Q: What does r²SCAN give for Be3B3C3N (P6_3/mmc)?
A: The conventional cell volume is 158.8 Å³ and the number of atoms in the cell is 20.

Q: What does r2SCAN+U give for ordered In1.5Ga0.5TiO5 (P2_1)?
A: The unit cell volume (32 atoms) is 362.6 Å³.

Task: estimate the AM05 result for ordered Ta0.5Nb0.5Ru (P4/mmm).
Answer: cell volume V 61.98 Å³ and number of atoms in the cell 4

Q: What does r²SCAN give for YGa(BO3)2 (R-3)?
A: The unit cell volume (hexagonal axes) is 303.9 Å³ and the number of formula units Z is 3.

Task: estimate the PET-OMat-S (machine-learned potential) result for Zr2FeIn intermetallic (P4/mmm).
Answer: unit-cell volume 77.68 Å³, number of formula units Z 1 and volume per atom 19.42 Å³

Q: What does EAM (force field) give for Ti4PtAg intermetallic (P4/mmm) (remark: doubtful: it relaxed to a cell whose proportions differ from the given one's by over 8%)?
A: The volume of the unit cell (6 atoms) is 103.8 Å³ and the volume per atom is 17.30 Å³.

Task: estimate the AM05 result for CsLiSO4 (Pnma).
Answer: unit cell volume (Z = 4) 471.2 Å³ and volume per atom 16.83 Å³

Task: estimate the TPSS result for gamma-MoC (P-6m2).
Answer: unit cell volume (2 atoms) 20.81 Å³

Task: estimate the EAM (force field) result for Ni5Cu intermetallic (P-6m2).
Answer: cell volume V 66.96 Å³ and number of formula units Z 1

Q: What does r²SCAN give for niobium manganese nickel arsenide (NbMn2NiAs2) (Pmc2_1)?
A: The cell volume V is 174.2 Å³ and the number of formula units Z is 2.

Q: What does LDA give for GaAlP2 (R3m)?
A: The unit cell volume (hexagonal axes) is 238.4 Å³ and the number of formula units Z is 3.

Q: What does r2SCAN+rVV10 give for thallium chromium sulfide (TlCrS2) (R-3m)?
A: The unit cell volume (hexagonal axes, 12 atoms) is 244.7 Å³.

Task: estimate the PBEsol result for scandium indium aluminum oxide (ScInAl2O6) (R3).
Answer: unit cell volume (hexagonal axes) 299.3 Å³, number of atoms in the cell 30 and volume per atom 9.978 Å³

Task: estimate the rVV10 result for gadolinium boride (GdB6) (Pm-3m).
Answer: unit cell volume (Z = 1) 69.72 Å³ and volume per atom 9.960 Å³

Q: What does r²SCAN give for Na2SO4 (Pnma)?
A: The volume of the unit cell is 345.0 Å³ and the number of formula units Z is 4.

Task: estimate the SCAN result for zincblende BeS (F-43m).
Answer: unit cell volume 114.8 Å³ and number of atoms in the cell 8

Task: estimate the r²SCAN result for SnZrI5Cl (P1).
Answer: unit cell volume (8 atoms) 321.4 Å³

Q: What does PBE give for yttrium nickel aluminum sulfide (Y3NiAlS7) (P6_3) (remark: not the ground state)?
A: The cell volume is 485.5 Å³ and the number of atoms in the cell is 24.

Task: estimate the r²SCAN result for SrLa2Hg6 intermetallic (P6/mmm).
Answer: cell volume V 243.5 Å³ and number of atoms in the cell 9

Task: estimate the PET-OMat-S (machine-learned potential) result for Ta5W3 intermetallic (Im-3m).
Answer: volume of the unit cell (16 atoms) 277.6 Å³ and volume per atom 17.35 Å³

Task: estimate the LDA result for iridium boride (IrB) (P6_3/mmc).
Answer: volume of the conventional unit cell (4 atoms) 40.38 Å³ and volume per atom 10.10 Å³

Q: What does PBEsol give for LiHgBiF6 (P3)?
A: The unit-cell volume is 110.1 Å³ and the number of atoms in the cell is 9.

Task: estimate the r²SCAN result for Ag5Al6 intermetallic (C2/m).
Answer: conventional cell volume 361.4 Å³ and number of atoms in the cell 22

Q: What does PET-OMAD-S (machine-learned potential) give for Al2SbBi (R3m)?
A: The unit cell volume (hexagonal axes) is 365.7 Å³ and the number of formula units Z is 3.

Q: What does r2SCAN+rVV10 give for yttrium copper gold antimonide (Y4Cu2AuSb8) (P-4m2)?
A: The cell volume V (Z = 1) is 363.3 Å³ and the volume per atom is 24.22 Å³.

Task: estimate the PBEsol result for delta-WN.
Answer: volume of the unit cell 20.18 Å³ and number of atoms in the cell 2

Task: estimate the LDA result for tin mercury sulfide (SnHgS2) (P-4m2).
Answer: volume of the conventional unit cell (Z = 1) 113.2 Å³ and volume per atom 28.31 Å³

Task: estimate the optB88-vdW result for AuGaSeTe (R3m).
Answer: unit cell volume (hexagonal axes) 314.5 Å³, number of atoms in the cell 12 and volume per atom 26.21 Å³

Task: estimate the rev-vdW-DF2 result for ordered Zr0.5Ti0.5SSe (P2/m).
Answer: cell volume V (6 atoms) 133.4 Å³ and volume per atom 22.23 Å³

Q: What does r²SCAN give for La5Pd5Zn2 intermetallic (C2/m)?
A: The volume of the conventional unit cell is 579.8 Å³ and the number of atoms in the cell is 24.

Q: What does r²SCAN give for Ta2Ag (P4/nmm)?
A: The conventional cell volume (6 atoms) is 105.9 Å³.

Task: estimate the PBEsol result for La5Bi3 intermetallic (P6_3/mcm).
Answer: volume of the conventional unit cell 526.8 Å³ and number of formula units Z 2